{"formula": "LiYbCu2P2", "sg": "P-3m1", "xc": "DFT-r2SCAN", "total magnetic moment [μB per formula unit]": 0.00}
{"formula": "LaPd₂Zn", "sg": "Cmcm, orthorhombic", "xc": "DFT-PBE", "net magnetic moment [μB per formula unit]": 0.00}
{"formula": "MnO₆Pt₃", "sg": "Cmmm, orthorhombic", "xc": "r²SCAN+U", "total spin moment [μB/formula unit]": 0.00}
{"formula": "AlCCr₂", "sg": "R3̄m, rhombohedral", "xc": "DFT-r2SCAN", "remark": "other calculations of this phase find no net moment", "total magnetization [μB per formula unit]": 1.80}
{"formula": "As₇Ga₈P", "sg": "F4̄3m, cubic", "xc": "DFT-r2SCAN", "total magnetic moment [μB/formula unit]": 0.00}
{"formula": "Ti6Ga2H", "sg": "Fm-3m", "xc": "DFT-r2SCAN", "net magnetic moment [μB per formula unit]": 0.00}
{"formula": "La₅O₁₂Ti₂", "sg": "C2/m, monoclinic", "xc": "DFT-r2SCAN", "magnetic moment [μB per formula unit]": 1.00}
{"formula": "NbTe₃", "sg": "Cmcm, orthorhombic", "xc": "r²SCAN+rVV10", "magnetic moment [μB per formula unit]": 0.00}
{"formula": "La₂MnO₄", "sg": "I4/mmm, tetragonal", "xc": "PBEsol+SOC", "magnetic moment [μB per formula unit]": 0.00}
{"formula": "BiCaFeHfO₆", "sg": "R3, rhombohedral", "xc": "DFT-HSE06", "remark": "not the ground state", "net moment per formula unit [μB]": 5.0}
{"formula": "MnFeCo2Ni4", "sg": "P-4m2", "xc": "DFT-r2SCAN", "remark": "another spin order may be lower", "total spin moment per formula unit [μB]": 12.64}
{"formula": "Cr₃N₆Nb₂Ta", "sg": "P31m, trigonal", "xc": "DFT-PBEsol", "remark": "another spin order may be lower", "magnetic moment [μB per formula unit]": 3.70}